{"formula": "TeSe₂", "sg": "C2", "case": "holes in the valence band", "xc": "HSE06 + SOC", "Seebeck coefficient α for a doping density of 1e+18/cm³ at 600 K [μV K⁻¹]": 634, "Seebeck coefficient α for a doping density of 1e+19/cm³ at 600 K [μV K⁻¹]": 437, "Seebeck coefficient α for a doping density of 1e+20/cm³ at 600 K [μV K⁻¹]": 249, "Seebeck coefficient α for a doping density of 1e+21/cm³ at 600 K [μV K⁻¹]": 87}
{"formula": "La6AsTe3S2", "sg": "C2/m", "xc": "r²SCAN+rVV10", "D(E_F) with spin-orbit interaction [per eV per atom]": 0.40}
{"formula": "Al₅PtPd₂", "sg": "I4/mmm", "xc": "DFT (r2SCAN)", "heat of formation [eV/atom]": -0.70}
{"formula": "kalicinite (potassium acid carbonate)", "xc": "r²SCAN+rVV10", "dω/dP of the highest-frequency phonon [cm-1/GPa]": -43.1, "Grueneisen coefficient of the highest-lying vibrational mode": -0.39, "smallest Gruneisen parameter of phonon modes at 50 cm-1 and above": -0.53, "bulk modulus [GPa]": 27}